ordered Hf0.5Zr0.5O2 (space group Pc), Sr-La pair (SrHf–LaHf), atomically ordered alloy by DFT-HSE06 (remark: the host may rearrange around La_Hf–Sr_Hf(+1)) => donor level (+/0) above Ev 0.66 eV, donor level (+/0) below Ec 4.92 eV
SnZn2SiN4 (space group Pmn21), Zn vacancy (VZn) by r2SCAN with HSE06 band edges => number of unpaired electrons per defect of charge -1 1, number of unpaired electrons per defect of charge -2 0.00